KC3O5N4H (P-1, triclinic)
functional: r2SCAN
Pugh's ductility index (B/G): 2.09
longitudinal speed of sound: 3.76 km/s
v_t: 2.03 km/s
average sound velocity: 2.27 km/s
Debye characteristic temperature: 292 K
minimal lattice thermal conductivity (k_min): 0.81 W/(m K)

FMo2O3 (Cmcm, orthorhombic)
functional: r2SCAN+U
mean Bader effective charge Q_B of Mo: 2.20 e
mean Bader effective charge Q_B of O: -1.21 e
mean Bader effective charge Q_B of F: -0.77 e

Fe3Mn2NbO24P6 (R3, rhombohedral)
functional: r2SCAN+U
mean Bader effective charge Q_B of Mn: 1.64 e
mean Bader effective charge Q_B of Fe: 2.07 e
mean Bader effective charge Q_B of Nb: 2.99 e
mean Bader effective charge Q_B of P: 3.90 e
mean Bader effective charge Q_B of O: -1.50 e

3C-SiC (110)–ScNi2Ga interface
functional: r2SCAN with HSE06 band edges
remark: this method failed its lab check
n-SBH: 0.52 eV
p-SBH: 1.70 eV

As3In4P (P-43m, cubic), As(3d5/2) photoemission peak
functional: HSE06
BE relative to the VBM: 39.71 eV

SbSn5 (P6/mmm, hexagonal)
functional: r2SCAN
spectral extent of optical hyperbolicity: 0.00 eV
mean imaginary part of the interband dielectric function from 800 to 2500 nm: 42

ZnAl2S2TeSe (P1)
functional: HSE06+BSE
median optical transition energy E_med: 5.500 eV

AlGeTe3 (P-31m)
functional: rVV10
bulk elastic modulus: 29 GPa

S8TaTl6V (P-43m, cubic)
functional: r2SCAN+rVV10 shifted to the HSE06 gap
optical absorption edge at 10 μm⁻¹ (direct transitions only): 3.12 eV
coefficient of direct absorption for 589 nm light: 0.00 per μm
limiting efficiency of a 0.5-micrometre-thick solar cell based on the direct absorption spectrum: 7.4 %

Ga3O14SbSi2Sr3 (P321, trigonal)
functional: r2SCAN
square root of the c-axis mean-square displacement (MSD) of Si at 298 K: 0.071 angstrom
root mean square atomic displacement (Si, ⊥ c, 298 K): 0.072 angstrom
square root of the c-axis mean-square displacement (MSD) of O at 298 K: 0.090 angstrom
root mean square atomic displacement (O, ⊥ c, 298 K): 0.100 angstrom

Ca3N6W2 (I4/mmm, tetragonal)
functional: r2SCAN + SOC
remark: The undoped crystal's own electrons and holes change the coefficient by 10 μV/K or more up to 10²¹ per cm³ at 300 K, up to 10²¹ at 600 K and up to 10²¹ at 900 K, and the second set's often at heavier doping and lower temperature too. Those values hang on the overlap, and on giving electrons and holes the same relaxation time. r2SCAN can close a real gap. HSE06 gives these bands no gap
intrinsic Seebeck coefficient at 300 K: 3 μV/K
intrinsic Seebeck coefficient at 600 K: 5 μV/K
intrinsic Seebeck coefficient at 900 K: 5 μV/K

Al4Au3Cu4 (I4/mmm, tetragonal)
functional: r2SCAN
imaginary part of the interband dielectric function at 3 eV: 14
imaginary part of the interband dielectric function at 5 eV: 5.4

Br3RbTi (P63/mmc, hexagonal), -1.6% isotropic strain within the (11-20) plane
functional: OFR2
remark: doubtful: the k-mesh, or the interpolation on it, may be too coarse
maximum local spin moment: 1.071 μ_B

Cl6TaTl2 (C2/m, monoclinic)
functional: r2SCAN+rVV10 shifted to the HSE06 gap
calculated offset of the absorption onset above the band gap: 0.17 eV
optical absorption edge at 10 μm⁻¹ (direct transitions only): 2.58 eV
coefficient of direct absorption for 589 nm light: 1.0 per μm
limiting efficiency of a 0.5-micrometre-thick solar cell based on the direct absorption spectrum: 14.8 %

K2CeCu2S4 (C2/m)
functional: r2SCAN
mean energy of the filled copper 3d states measured from the valence band edge: -2.06 eV
S 3p orbital occupancy per atom: 4.9
mean energy of the filled sulfur 3p states measured from the valence band edge: -3.07 eV

Ga3AlGeTe4 (P1)
functional: r2SCANh
magnetic moment per atom: 0.00 μB/atom

CrZr4 (I4/m, tetragonal)
functional: r2SCAN
N(E_F): 1.23 per eV per atom

CF5NS2 (P-1, triclinic), +1% isotropic strain within the (100) plane
functional: HSE06+BSE
binding energy E_b of the lowest-energy direct exciton: 3.655 eV

H4MnP3NS6 (R3)
functional: HSE06
calculated E_gap: 3.12 eV

As4Ga3Ge5KLa2O2 (P2/m, monoclinic)
functional: r2SCAN
lattice thermal conductivity κ_a at 300 K from r2SCAN BTE calculations: 8.22 W/(m K)
lattice thermal conductivity along the b axis at 300 K (BTE, r2SCAN): 8.85 W/(m K)
κ_L along c at 300 K (r2SCAN-BTE): 2.07 W/(m K)
phonon mean free path at 50% cumulative lattice thermal conductivity at 300 K (BTE, r2SCAN): 35.5 nm
isotope-pure κ_ph at T = 300 K, averaged over directions (BTE, r2SCAN): 6.52 W/(m K)
4-phonon to total scattering rate ratio for heat-carrying modes (phonon BTE, r2SCAN, 300 K): 7.6 %

zinc(II) acetate dihydrate (C4H10O6Zn) (C2/c, monoclinic)
functional: r2SCAN+rVV10
E_above_hull: 68 meV per atom
atomisation energy per atom: 4.33 eV/atom
mass per unit volume: 2.02 g/cm³

C2GaInV4 (P-6m2, hexagonal), 1:1 superlattice
functional: MACE-MPA-0 (machine-learned potential)
formation energy per atom: -0.47 eV/atom

AlBaGaO4 (C2, monoclinic)
functional: r2SCAN
elastic tensor component C11: 123 GPa
elastic tensor component C12: 63.5 GPa
elastic tensor component C13: 49.8 GPa
elastic tensor component C22: 117 GPa
elastic tensor component C23: 49.5 GPa
elastic tensor component C33: 139 GPa

Mg7Pb (P-6m2, hexagonal)
functional: MACE-MPA-0 (machine-learned potential)
mean atomic volume: 23.6 A^3/atom

Se8Sn3Te (R-3m, rhombohedral)
functional: r2SCAN+rVV10
density of states within about 0.4 eV of the Fermi energy: 0.120 states/eV per atom

BaHfNb7O24Rb7 (R3m, rhombohedral)
functional: r2SCAN
remark: without LO-TO splitting
maximum zone-center phonon frequency (no LO-TO splitting): 864 1/cm

Ge2NiY (Immm, orthorhombic)
functional: r2SCAN
bare plasma frequency ω_pl: 3.95 eV
RMS Fermi velocity: 5.30 ×10⁵ m/s
ρ_0λ product: 17.9 ×10⁻¹⁶ Ω m²
minimum plasma energy ħω_p: 2.84 eV
largest intraband plasma frequency: 4.51 eV
electrical resistivity times electron mean free path (ρ·λ) for transport along the best axis: 14.0 ×10⁻¹⁶ Ω m²

As7Ni12Y2 (P-6, hexagonal), (0001)-oriented surface, YNi6As4 termination above YNi6As3 and, on the other side, YNi6As3 termination above YNi6As4
functional: r2SCAN
averaged surface energy E_surf: 1.36 J/m^2
mean surface stress (f_xx + f_yy)/2 (tension positive): 1.6 N/m

AgO8Ta3 (P-1, triclinic)
functional: PBEsol
bulk elastic modulus: 156 GPa

Al2LaMgNi2 (P-3m1, trigonal), same cell size and shape as MgLaNi2Ga2
functional: vdW-DF-cx
density of states within about 0.2 eV of the Fermi energy: 0.650 states/eV per atom

BrF6Na (R-3m, rhombohedral)
functional: LDA
remark: doubtful
effective mass of electrons: 1.55 mₑ

Ac2Pd6Si (Pmmn)
functional: LDA
magnetic moment per atom: 0.00 μB/atom